Computed values

Formula & Symmetry & Case & Functional & Remark & Result \\
\hline
Al$_2$PtSr & Cmcm & - & r2SCAN meta-GGA & - & states at the Fermi level 0.45 per eV per atom \\
GaFe$_5$Ti$_6$ & Immm & - & r2SCAN+SOC & - & spin magnetisation 0.15 T \\
Sr3CaIr2O9 & P21/c & - & r2SCAN meta-GGA & - & electrons per atom (filled shells, Ir 5d) 6.3; band centre from the Fermi level (filled shells, Ir 5d) -4.68 eV; electrons per atom (filled shells, O 2p) 5.1; band centre from the Fermi level (filled shells, O 2p) -3.62 eV \\
Cu3AsS4 & P-43m & +2% uniaxial strain along [001] & r2SCAN+D4 & - & density of states within about 0.2 eV of the Fermi level 0.278 states/eV per atom \\
CoHoC$_2$ & Amm2 & - & r2SCAN meta-GGA & - & field gradient Vzz (Co) 8.51 ×10²¹ V/m²; field gradient's asymmetry (Co) 0.23; quadrupole coupling size (Co) 86.4 MHz; highest NQR line (Co) 18.4 MHz; field gradient Vzz (C) -2.71 ×10²¹ V/m²; field gradient's asymmetry (C) 0.94 \\
FeVB$_3$ & Cmcm & - & r2SCAN meta-GGA & - & shear modulus 222 GPa; Young's modulus 524 GPa; Poisson ratio 0.18; density 5.90 g/cm³; hydrostatic bulk modulus 274 GPa; universal anisotropy index 0.10 \\
NbSb2 & C2/m & - & r2SCAN meta-GGA & - & vibrational free energy (50 K) 28 meV/atom; vibrational free energy (100 K) 25 meV/atom; vibrational free energy (200 K) 5 meV/atom; vibrational free energy (298 K) -26 meV/atom; vibrational free energy (600 K) -163 meV/atom; vibrational free energy (1000 K) -404 meV/atom \\
NbTa$_2$S$_6$ & C2/m & - & r2SCAN+rVV10 & - & plasma frequency 2.89 eV; rms Fermi velocity 4.06 ×10⁵ m/s; resistivity times mean free path 25.4 ×10⁻¹⁶ Ω m²; lowest plasma frequency 1.07 eV; highest plasma frequency 4.31 eV; resistivity times mean free path along best axis 11.9 ×10⁻¹⁶ Ω m² \\
ZnV$_2$O$_{10}$P$_2$ & Fdd2 & - & r2SCAN+U & - & Curie Weiss temperature 16 K \\
CsTlF4 & Pbcm & Co on Tl's site & r2SCAN, against HSE06's band edges & - & peak of the defect's emission 3.06 eV; defect's classical barrier to capture 2.53 eV \\
ZnAu$_2$Zr$_3$ & P4/mmm & - & r2SCAN meta-GGA & - & states at the Fermi level per eV per atom of its element (Zr 4d) 0.91; states at the Fermi level per eV per atom of its element (Au 5d) 0.12; states at the Fermi level per eV per atom of its element (Zn 3d) 0.007 \\
AlFeSm$_3$S$_7$ & P6$_3$ & - & r2SCAN meta-GGA & - & mean electron effective mass 5.50 m_e \\
ScBiS$_3$ & P2$_1$/m & at 300 K & r2SCAN+rVV10 & - & cubic forces at classical thermal displacements percent of harmonic 19; four phonon percent of heat carrying phonons scattering 9; tunnelling percent of conductivity 6 \\
Pt$_3$Ru$_2$ & R-3m & Mössbauer signal from 99Ru nuclei & r2SCAN meta-GGA & - & isomer shift against Ru metal (Ru) -0.06 mm/s; quadrupole coupling (Ru) 0.04 mm/s; field gradient Vzz (Ru) 0.53 ×10²¹ V/m²; field gradient's asymmetry (Ru) 0.00 \\
tetragonal spinel Cu$_2$GeO$_4$ & - & - & Meep, on r2SCAN with the gap of HSE06 & - & wire-grid extinction ratio at 248 nm 11.0 dB; wire-grid transmittance at 248 nm 60 % \\
Mg$_3$Se$_2$S & Immm & - & HSE06 hybrid DFT & - & calculated band gap 2.92 eV \\
6R-tantalum disulfide & - & - & r2SCAN+rVV10 & - & bulk modulus 54 GPa \\
HfZr4Se10 & C2/m & sheet, 1 layer & r2SCAN+D3(BJ) & - & cleavage energy 0.35 J/m2 \\
GeTe2 & Pbcn & - & DFT (PBEsol) & - & formation energy 0.04 eV/atom \\
ZnNi$_4$Mg$_2$Ge$_3$ & P-4m2 & - & r2SCAN meta-GGA & - & shear modulus 20.8 GPa; Young's modulus 59.0 GPa; Poisson ratio 0.42; density 6.45 g/cm³; hydrostatic bulk modulus 112 GPa; universal anisotropy index 2.4 \\
film of Cu(100) on KNiF$_3$(100) & - & - & r2SCAN+rVV10 & - & shortest distance across 2.29 Å; interface dipole 0.162 eV \\
AlZnAsS & R3m & - & DFT (PBEsol) & - & lowest optical phonon at the zone centre (negative if imaginary) 68.51 cm⁻¹ \\
AgErS$_2$ & I4$_1$md & p-type conduction & HSE06 hybrid DFT & - & Seebeck coefficient at 600 K (doping 1e+18 per cm³) 649 μV/K; Seebeck coefficient at 600 K (doping 1e+19 per cm³) 451 μV/K; Seebeck coefficient at 600 K (doping 1e+20 per cm³) 255 μV/K; Seebeck coefficient at 600 K (doping 1e+21 per cm³) 76 μV/K \\
PtS2 & R-3m & interstitial S, in the growth that favours it most & r2SCAN+rVV10 with HSE06 band edges & further charges may be stable & formation energy with Fermi level in mid gap 0.71 eV \\